Computed values

Fr2LiEuI6 (Fm-3m) by r2SCAN+rVV10 → ΔH_f -1.55 eV atom⁻¹
half-Heusler HoPtSb, evaluated at temperature T = 300 K by DFT-r2SCAN → κ_ph 6.2 W/m·K, lattice thermal conductivity without isotope scattering 6.3 W/m·K, lattice thermal conductivity at a crystallite size of 100 nm 4.2 W/m·K, thermal diffusivity α (lattice only) 3.6 mm²/s, C_V per unit volume 1.72 MJ/(m³ K), heat-capacity-weighted anharmonic phonon linewidth as a percentage of frequency 0.83
Co2WSi3 (P-4m2) by HISS+SOC → theoretical band gap 0.66 eV
Al2HfO5 glass, H_O by DFT-HSE06 (remark: this method missed its lab check; a learned potential made the glass; only 3 of 6 sites gave a value) → σ of the vertical level E − E_V over sites, q = 0 → +1 0.41 eV
PtOF2 (Pca21), Cl_F, 4a site at x = 0.16, y = 0.73, z = 0.17, in equilibrium with the competing phases the host would decompose into by r2SCAN+rVV10 with HSE06 band edges → defect formation enthalpy with the Fermi energy at midgap 0.91 eV
Ca2Pd4Ge3Sb (P-4m2), antimony-121 Mössbauer spectra by DFT-r2SCAN → isomer shift (IS) at the Sb site relative to InSb 0.27 mm/s, quadrupole coupling eQV_zz at the Sb site 7.44 mm/s, main component V_zz of the EFG tensor at Sb -17.0 ×10²¹ V/m², EFG asymmetry parameter η at the Sb site 0.00
Ba8CoTi3Si8O32 (P4) by r2SCAN+U → depth of the other spin channel's band edge below the valence band maximum 0.07 eV, CBM offset between the two spin channels 2.51 eV
Li7NbO6 (R3), Vac_Li, Wyckoff 9b, (x, y, z) = (0.02, 0.73, 0.56) by r2SCAN with HSE06 band edges (remark: further charges may be stable; The perfect crystal gains by a distortion that a defect or a carrier set off in another calculation, so it is probably unstable at 0 K, and these numbers are for the undistorted form) → E(−/0) - E_VBM 1.39 eV, E_CBM - E(−/0) 3.97 eV
CuMn3O8 (R-3m) by r2SCAN+U → modulus of the manganese nuclear quadrupole coupling e²Qq/h 25.6 MHz, highest-frequency Mn NQR line 6.98 MHz
Pd3Cu7 (C2/m) by DFT-r2SCAN → Im ε_inter at ħω = 3 eV 9.8, Im ε_inter at ħω = 5 eV 5.4
protoenstatite (magnesium metasilicate), conduction-band electrons by r2SCAN with spin–orbit coupling → thermopower S with 1e+18 carriers/cm³ at 900 K -532 μV K⁻¹, thermopower S with 1e+19 carriers/cm³ at 900 K -336 μV K⁻¹, thermopower S with 1e+20 carriers/cm³ at 900 K -154 μV K⁻¹
MnIrAsO6 (P-31c) by r2SCAN+U → g(E_F) 0.17 per eV per atom